First-principles data

Q: What does r2SCAN give for SrSnN2 (P3m1, no. 156)?
A: The magnetic moment is 0.00 μB per formula unit.

Task: estimate the r2SCAN result for KSn2F5 (P3, no. 143).
Answer: M_tot 0.00 μB per formula unit

Q: What does r2SCAN+rVV10 give for In2SeS (Pmn2_1, no. 31)?
A: The total magnetic moment per formula unit is 0.00 μB.

Q: What does r2SCAN+rVV10 give for Zn4Te3S (I-42m, no. 121)?
A: The magnetic moment per formula unit is 0.00 μB.

Q: What does r2SCAN give for TiWO5 (P2_1/c, no. 14)?
A: The net moment is 0.00 μB/formula unit.

Q: What does HSE06 give for CuAlSi2As4 (I-42m, no. 121)?
A: The magnetic moment is 0.00 μB/formula unit.

Q: What does r2SCAN give for PrBi (Fm-3m, no. 225) (remark: 4f moments left out)?
A: The net magnetic moment is 0.00 μB/formula unit.

Q: What does r2SCAN+rVV10 give for Th2PaO5Te (P4/nmm, no. 129) (remark: the magnetic order is undecided)?
A: The magnetic moment per formula unit is 1.00 μB.

Q: What does r2SCAN+rVV10 give for K2Sc2USe6 (C2/m, no. 12)?
A: The net moment is 0.00 μB/formula unit.

Task: estimate the r2SCAN+U+rVV10 result for RbKMn2Br6 (C2/c, no. 15).
Answer: magnetic moment 0.00 μB/formula unit

Task: estimate the r2SCAN result for Sc2InGa (Fm-3m).
Answer: magnetic moment 0.00 μB per formula unit

Task: estimate the r2SCAN result for K5Na24 (P-3m1).
Answer: M_tot per f.u. 0.00 μ_B

Task: estimate the r2SCAN result for TiW (Cmmm, no. 65).
Answer: net magnetic moment 0.29 μB per formula unit

Task: estimate the r2SCAN result for GaO (Pnnm, no. 58).
Answer: total magnetic moment 0.00 μB/formula unit

Q: What does r2SCAN+rVV10 give for NaCl-type SnTe?
A: The M_tot is 0.00 μB per formula unit.

Q: What does r2SCAN+rVV10 give for AgAl5S8 (R-3m)?
A: The total spin moment is 0.00 μB per formula unit.